r²SCAN predicts that MgZn5Ti12O30 (P1) has a mass density of 4.24 g/cm³, a decomposition energy (negative if stable) of 26 meV per atom and an E_coh of 6.09 eV/atom.